Calculated properties

Task: estimate the r²SCAN+rVV10 result for C5H4Cl2N2O (Pna21).
Answer: effective mass of electrons 13.00 m_0

Task: estimate the r²SCAN+U result for tetragonal Li2VO(SO4)2 (I4cm).
Answer: effective mass of electrons 8.90 m_0

Task: estimate the r²SCAN+rVV10 result for triclinic C10H8FNO2S (P-1).
Answer: effective mass of electrons 6.80 m_0

Q: What does r²SCAN+rVV10 give for tetragonal CsEuI3 (P4/mbm)?
A: The effective mass of electrons is 0.63 m_0.

Task: estimate the r²SCAN+rVV10 result for monoclinic LaPS4 (P2_1/m).
Answer: effective mass of electrons 0.70 m_0

Q: What does r²SCAN+rVV10 give for orthorhombic Sb2O2(SO4) (P2_12_12)?
A: The effective mass of electrons is 1.10 m_0.

Q: What does OFR2 give for C23H12F3NO6S4 (P-1) (at 2 GPa)?
A: The effective mass of electrons is 4.44 m_0.

Task: estimate the r²SCAN+U+rVV10 result for Fr6Co2O5 (Cm).
Answer: effective mass of electrons 0.34 m_0

Task: estimate the r²SCAN+rVV10 result for orthorhombic C2H8Mn2N2Se2 (Pbca).
Answer: effective mass of electrons 10.00 m_0

Task: estimate the r²SCAN+U result for monoclinic NiSbBO5 (C2/c).
Answer: effective mass of electrons 18.00 m_0

Task: estimate the r²SCAN+rVV10 result for Ag2CuHgCl6 (P1).
Answer: effective mass of electrons 8.20 m_0

Task: estimate the r2SCAN result for tetragonal Cs2CuAuCl6 (I4/mmm) (remark: doubtful: two programs disagree under PBEsol).
Answer: effective mass of electrons 0.31 m_0

Task: estimate the r²SCAN+rVV10 result for tetragonal Rb2KCd2Cl7 (I4/mmm).
Answer: effective mass of electrons 0.47 m_0

Task: estimate the GLLB-SC result for trigonal BaMgSbH (P3m1).
Answer: effective mass of electrons 0.35 m_0

Task: estimate the r²SCAN+U result for cubic Sr2FeOsO6 (Fm-3m).
Answer: effective mass of electrons 1.60 m_0

Q: What does PBEsol give for monoclinic CdMgZnTe3 (Cc)?
A: The effective mass of electrons is 0.11 m_0.

Q: What does HSE06 give for tetragonal Al2Se5 (I4/m)?
A: The effective mass of electrons is 0.56 m_0.

Task: estimate the r2SCAN result for K3Y(BO3)2 (P-3m1).
Answer: effective mass of electrons 0.59 m_0

Q: What does r²SCAN+rVV10 give for rhombohedral Rb4BeSb2 (R-3m)?
A: The effective mass of electrons is 0.29 m_0.

Q: What does WC give for orthorhombic KNa2SbS2Se2 (Fmm2) (remark: doubtful)?
A: The effective mass of electrons is 0.86 m_0.

Q: What does r2SCAN give for monoclinic In2HfBr2I4 (C2/m) (+3% biaxial strain in the (100) plane)?
A: The effective mass of electrons is 1.11 m_0.

Task: estimate the LDA result for AgGaO2 (Pna21) (remark: doubtful: the gap is so narrow that the bands may be inverted).
Answer: effective mass of electrons 0.22 m_0

Q: What does r2SCAN give for cubic Fr2RbCmF6 (Fm-3m)?
A: The effective mass of electrons is 0.43 m_0.

Task: estimate the r²SCAN+rVV10 result for monoclinic C8H20I4N2Pb (P2_1/c).
Answer: effective mass of electrons 0.37 m_0